Simulation summary

Task: estimate the DFT-r2SCAN result for Hf4GaBi (I422, no. 97).
Answer: states at the Fermi level per eV per atom of its element (Hf 5d) 0.41, states at the Fermi level per eV per atom of its element (Ga 4s) 0.013, states at the Fermi level per eV per atom of its element (Ga 4p) 0.12, states at the Fermi level per eV per atom of its element (Bi 6s) 0.006 and states at the Fermi level per eV per atom of its element (Bi 6p) 0.050

Q: What does DFT-HSE06 give for RbNaIn2Br8 (I-4m2, no. 119)?
A: The calculated least direct gap is 4.07 eV, the calculated band gap with spin-orbit coupling is 3.94 eV and the calculated least direct gap with spin-orbit coupling is 3.94 eV.

Task: estimate the r2SCAN+U result for CaV2(PO4)3 (C2, no. 5).
Answer: electrons per atom (filled shells, V 3d) 3.0, band centre from the valence band top (filled shells, V 3d) -3.35 eV, electrons per atom (filled shells, P 3p) 1.0, band centre from the valence band top (filled shells, P 3p) -6.73 eV, electrons per atom (filled shells, O 2p) 5.0 and band centre from the valence band top (filled shells, O 2p) -4.51 eV

Task: estimate the optB86b-vdW result for hexagonal La2O2S (+4.5% (0001) biaxial strain, out-of-plane dimension fixed).
Answer: calculated band gap 2.9 eV

Q: What does r2SCAN+rVV10 give for the (111) surface of BiSb3O4Br4 (Amm2)?
A: The surface energy is 0.4 J/m².

Task: estimate the r2SCAN+U result for CuMn2F9 (P-3m1, no. 164).
Answer: net magnetic moment 0.5 μB per atom

Q: What does r2SCAN+rVV10 give for Rb4K3O2I3 (Immm, no. 71)?
A: The energy above hull is 9 meV/atom, the cohesive energy is 2.82 eV/atom, the density is 3.49 g/cm³ and the formation energy with spin-orbit coupling is -1.465 eV/atom.

Task: estimate the DFT-r2SCAN result for amorphous B17Ni63Si20 (remark: a learned potential made the glass; this method failed its lab check).
Answer: total thermal conductivity (600 K) 10.1 W/(m K)

Q: What does r2SCAN+rVV10 with HSE06 band edges give for Sn at the In position (SnIn) in InSb (under the most favorable growth conditions for the defect) (remark: further charges may be stable)?
A: The formation energy with Fermi level in mid gap is 0.06 eV.

Q: What does rev-vdW-DF2 give for PrNi5 (P6/mmm, no. 191) (remark: 4f moments left out)?
A: The spin moment of Ni is 0.35 μB.

Task: estimate the r2SCAN with HSE06 band edges result for P on Si's site in Zr3SiO8 (I-42m) (remark: further charges may be stable).
Answer: emission width at 300 K (hole capture at charge 0) 0.61 eV

Q: What does DFT-PBEsol give for MgCdZn4S6 (Cm, no. 8)?
A: The calculated band gap is 2.1 eV.

Task: estimate the DFT-r2SCAN result for Ta3V (Pnnm).
Answer: volume 17 Å³ per atom

Task: estimate the DFT-r2SCAN result for Sc2H2O2SeS (Pm, no. 6).
Answer: lowest optical phonon at the zone centre (negative if imaginary) 81.63 cm⁻¹, mean electronic relative permittivity 4.815 and long-wavelength refractive index (mean over directions) 2.194

Q: What does r2SCAN with spin–orbit coupling give for holes in CuAlOSe (P4/nmm, no. 129) (remark: The undoped crystal's own electrons and holes change the coefficient by 10 μV/K or more up to 10²¹ per cm³ at 300 K, up to 10²¹ at 600 K and up to 10²¹ at 900 K, and the second set's often at heavier doping and lower temperature too. Those values hang on the overlap, and on giving electrons and holes the same relaxation time. r2SCAN can close a real gap. HSE06 gives these bands no gap)?
A: The Seebeck coefficient at 300 K (doping 1e+18 per cm³) is 39 μV/K, the Seebeck coefficient at 300 K (doping 1e+19 per cm³) is 39 μV/K, the Seebeck coefficient at 300 K (doping 1e+20 per cm³) is 39 μV/K and the Seebeck coefficient at 300 K (doping 1e+21 per cm³) is 37 μV/K.

Q: What does r2SCAN+U+rVV10 shifted to the HSE06 gap give for NaFe2(SO3)2(OH)·H2O (P-1, no. 2)?
A: The refractive index at long wavelengths is 1.72, the electronic permittivity is 2.97, the refractive index at 589 nm is 1.75, the birefringence at long wavelengths is 0.098, the birefringence at 589 nm is 0.106 and the Abbe number is 40.